Computed values

orthorhombic Ru7PtB16 (space group Imm2) was studied in DFT-r2SCAN, where its unit cell volume (Z = 2) equals 435.8 Å³. monoclinic Cs2LuMg2ScSe6 (space group P21/c) was studied in r2SCAN+rVV10, where its unit cell volume equals 707.3 Å³ and its number of formula units Z equals 2. CaPt3B (space group P4mm) was studied in HSEsol, where its cell volume (5 atoms) equals 76.33 Å³. monoclinic RbAlGe2O6 (space group C2/m) was studied in DFT-r2SCAN, where its volume of the conventional unit cell (20 atoms) equals 286.2 Å³.